First-principles data

YMg(110) (Pm-3m) on top of InGa3N4(010) (Cm) [wurtzite (11-20)] | r2SCAN+rVV10 (remark: this method failed a lab check: work of separation) | work of separation: 2.52 J/m^2
W2C(111) (ζ-Fe2N type)/Au(001) interface | r2SCAN+rVV10 | work of separation: 2.95 J/m^2 | W_adh (upper limit 2 × metal surface energy): 2.79 J/m^2 | contact angle (CA): 0 ° | separation between the metal and substrate slabs: 1.65 angstrom
NiGe(210) (MnP type)/Re(0001) interface | r2SCAN+rVV10 | work of separation: 3.65 J/m^2 | W_adh (upper limit 2 × metal surface energy): 3.65 J/m^2 | contact angle (CA): 82 ° | separation between the metal and substrate slabs: 1.96 angstrom
P63/mmc Mg(10-11) on Cmcm Hf3AlN(001), fit 2 | r2SCAN+rVV10 | work of separation: 2.53 J/m^2 | d_min (film–substrate): 2.83 angstrom | work function difference (Mg minus Hf3AlN): -0.161 eV
Ba2PCl(10-14) (R-3m) on top of Sc2Si2O7(010) (C2/m) | r2SCAN+rVV10 | work of separation: 1.24 J/m^2 | d_min (film–substrate): 2.51 angstrom | interface dipole barrier: 0.118 eV
P-3m1 NiTe2(0001) on Pnma SrNbO3(010) | r2SCAN+rVV10 | work of separation: 1.34 J/m^2 | d_min (film–substrate): 3.23 angstrom | work function difference (NiTe2 minus SrNbO3): 2.43 eV
Rh(100) (Fm-3m) on top of AgGaS2(101) (I-42d) | r2SCAN+rVV10 (remark: this method failed a lab check: work of separation) | work of separation: 2.44 J/m^2
FeAs2(010) (Pnnm) on top of GaP(110) (F-43m) | r2SCAN+rVV10 | work of separation: 1.61 J/m^2 | d_min (film–substrate): 2.37 angstrom | interface dipole barrier: -0.23 eV
Fm-3m NaI(100) on I4/mmm Na4OI2(001) | r2SCAN+rVV10 | work of separation: 0.386 J/m^2 | d_min (film–substrate): 3.16 angstrom | interface dipole barrier: 0.00495 eV
Co(0001) (P6_3/mmc) on top of GaF3(0001) (R-3c) | r2SCAN+rVV10 (remark: this method failed a lab check: work of separation) | work of separation: 1.14 J/m^2
NaCl(100) (Fm-3m) on top of CaCd2Sb2(0001) (P-3m1) | r2SCAN+rVV10 | work of separation: 0.385 J/m^2 | d_min (film–substrate): 2.82 angstrom | interface dipole barrier: -0.872 eV
SrS(100) (Fm-3m) on top of FeAs2(101) (Pnnm) | r2SCAN+rVV10 | work of separation: 0.704 J/m^2 | d_min (film–substrate): 2.83 angstrom | interface dipole barrier: -1.59 eV
YRh2(100) (Fd-3m) on top of CaSnO3(100) (Pnma) | r2SCAN+rVV10 (remark: this method failed a lab check: work of separation) | work of separation: 2.82 J/m^2
TaTe2(20-1) (C2/m) on top of HoMg(100) (Pm-3m) | r2SCAN+rVV10 | work of separation: 2.01 J/m^2 | d_min (film–substrate): 2.96 angstrom | work function difference (TaTe2 minus HoMg): 1.94 eV
Rh2P(110) (Fm-3m) on top of NbRh3(110) (Pm-3m) | r2SCAN+rVV10 | work of separation: 4.39 J/m^2 | d_min (film–substrate): 2.15 angstrom | work function difference (Rh2P minus NbRh3): 0.806 eV
Mo(110) on TiO2(001) (brookite structure) | r2SCAN+rVV10 (remark: this method failed a lab check: a work of adhesion's change between two substrates) | work of separation: 2.22 J/m^2 | W_adh (upper limit 2 × metal surface energy): 2.22 J/m^2 | contact angle (CA): 110 °
RbI(110) (Fm-3m) on top of K3AuO(110) (Pm-3m), fit 2 | r2SCAN+rVV10 | work of separation: 0.360 J/m^2 | d_min (film–substrate): 3.46 angstrom | interface dipole barrier: 0.474 eV
Pnnm RuAs2(001) on P63mc ZnO(10-10) | r2SCAN+rVV10 | work of separation: 1.68 J/m^2 | d_min (film–substrate): 1.97 angstrom | interface dipole barrier: 0.266 eV
LiPb(11-20) (R-3m) on top of Li2CN2(101) (I4/mmm) | r2SCAN+rVV10 (remark: this method failed a lab check: work of separation) | work of separation: 0.419 J/m^2
Pm-3m FeCo(110) on Im-3m Cr(110) | r2SCAN+rVV10 | work of separation: 5.45 J/m^2 | d_min (film–substrate): 2.52 angstrom | work function difference (FeCo minus Cr): 0.0573 eV
O-terminated PtCoO2(0001) (delafossite type)/Fe(110) interface | r2SCAN+rVV10 | work of separation: 4.13 J/m^2 | W_adh (upper limit 2 × metal surface energy): 4.13 J/m^2 | contact angle (CA): 63 ° | separation between the metal and substrate slabs: 1.76 angstrom
Bi2O2Te(112) (I4/mmm) on top of ZrO2(001) (P4_2/nmc) | r2SCAN+rVV10 | work of separation: 0.57 J/m^2 | d_min (film–substrate): 2.32 angstrom
ZnO(11-20) (P6_3mc) on top of HfZrO4(10-2) (P2_1) [ferroelectric hafnia (210)] | r2SCAN+rVV10 | work of separation: 1.56 J/m^2 | d_min (film–substrate): 1.95 angstrom | interface dipole barrier: 0.177 eV
IrSi(010) (Pnma) on top of KH(110) (Fm-3m) | r2SCAN+rVV10 (remark: this method failed a lab check: work of separation) | work of separation: 1.37 J/m^2
HgCdTe2(001) (P-4m2) [zincblende (100)] on top of GeTe(100) (Fm-3m) | r2SCAN+rVV10 | work of separation: 0.31 J/m^2 | d_min (film–substrate): 3.22 angstrom | interface dipole barrier: 0.06 eV
PtF4(010) (Fdd2) on top of Si(110) (Fd-3m), fit 4 | r2SCAN+rVV10 | work of separation: 4.68 J/m^2 | d_min (film–substrate): 1.58 angstrom | interface dipole barrier: 5.26 eV
Ag(111) on MoB2(10−14) (rhombohedral MoB2 structure) | r2SCAN+rVV10 | work of separation: 2.27 J/m^2 | W_adh (upper limit 2 × metal surface energy): 2.27 J/m^2 | contact angle (CA): 34 ° | separation between the metal and substrate slabs: 2.11 angstrom
Tb2O2Te(103) (I4/mmm) on top of CaCd2P2(10-11) (P-3m1) | r2SCAN+rVV10 | work of separation: 1.16 J/m^2 | d_min (film–substrate): 2.27 angstrom | interface dipole barrier: 0.07 eV
BN(0001) (P6_3/mmc) on top of Cu2O(110) (Pn-3m) | r2SCAN+rVV10 | work of separation: 0.654 J/m^2 | d_min (film–substrate): 2.05 angstrom | interface dipole barrier: -1.23 eV
ZrS2(0001) (P-3m1) on top of BN(0001) (P6_3/mmc), fit 2 | r2SCAN+rVV10 | work of separation: 0.299 J/m^2 | d_min (film–substrate): 3.34 angstrom | interface dipole barrier: 0.259 eV
R-3m SrZrN2(10-14) on P42/mnm MnF2(110) | r2SCAN+rVV10 | work of separation: 1.34 J/m^2 | d_min (film–substrate): 2.10 angstrom | interface dipole barrier: -2.93 eV
P-4m2 InGaAs2(112) [zincblende (110)] on P-4m2 AlInAs2(100) [zincblende (110)], fit 3 | r2SCAN+rVV10 | work of separation: 1.68 J/m^2 | closest approach of atoms across the junction: 2.46 angstrom | interface dipole potential step: -0.12 eV